Computed values

At the PET-MAD-S 1.6 (machine-learned potential) level, monoclinic AlCu3Ba2 (Cm) shows a unit-cell volume (Z = 2) of 303.4 Å³. At the r2SCAN+U level, tetragonal OsTiCrO6 (P4_2nm) shows a unit cell volume of 188.3 Å³, a number of formula units Z of 2 and a volume per atom of 10.46 Å³. At the DFT-PBEsol level, orthorhombic SnGaLi (Fmmm) shows a volume of the conventional unit cell of 507.4 Å³ and a number of atoms in the cell of 24. According to DFT (LDA), orthorhombic Sn2GeN4 (Imma) has a cell volume V of 341.5 Å³ and a number of formula units Z of 4. According to MACE-MPA-0 (machine-learned potential), orthorhombic Ga8AuAg (C222) (remark: doubtful: it relaxed to a cell whose proportions differ from the given one's by over 8%) has a unit cell volume of 386.7 Å³ and a number of formula units Z of 2. At the DFT (r2SCAN) level, orthorhombic CrScB3 (Cmcm) shows a conventional cell volume of 193.4 Å³, a number of atoms in the cell of 20 and a volume per atom of 9.670 Å³. At the HSE06+D3(BJ) level, trigonal Zr2HfS2Se4 (P3m1) shows a unit cell volume (9 atoms) of 206.4 Å³. According to DFT (r2SCAN), monoclinic Ti2Mg4SiGeN8 (Pm) has a unit cell volume of 188.1 Å³, a number of formula units Z of 1 and a volume per atom of 11.75 Å³. At the DFT (r2SCAN) level, cubic InPtSc2 (Fm-3m) shows a cell volume V of 317.1 Å³ and a number of atoms in the cell of 16. According to DFT (r2SCAN), monoclinic BiCuBaSe3 (P2_1/m) has a conventional cell volume of 339.6 Å³ and a number of atoms in the cell of 12. At the r2SCAN+D3(BJ)-ATM level, orthorhombic Ga5AlCu2La2 (Amm2) shows a unit cell volume of 378.1 Å³, a number of formula units Z of 2 and a volume per atom of 18.90 Å³. At the DFT (r2SCAN) level, monoclinic RuCs2H5 (C2/m) shows a unit-cell volume of 607.7 Å³ and a number of formula units Z of 4. According to PBE+U, rhombohedral CrRhBa3O6 (R-3c) has a unit-cell volume (hexagonal axes) of 1009 Å³, a number of atoms in the cell of 66 and a volume per atom of 15.29 Å³. According to DFT (r2SCAN), Cs2TiNb6O18 (P-3m1) has a cell volume of 406.9 Å³ and a number of atoms in the cell of 27. At the DFT (r2SCAN) level, tetragonal VZnCu2S4 (I-4) shows a conventional cell volume of 295.0 Å³ and a number of formula units Z of 2. At the MEAM (force field) level, rhombohedral CoTi (R-3m) shows a unit cell volume (hexagonal axes, 6 atoms) of 79.58 Å³.